First-principles data

crystal & symmetry & case & method & frequency at 50% cumulative lattice thermal conductivity for 100 nm grains [cm-1] & frequency at 90% cumulative lattice thermal conductivity for 100 nm grains [cm-1] \\
\hline
Mg2GaO2(BO3) & Pbam & at 600 K & r2SCAN meta-GGA & 120 & 346 \\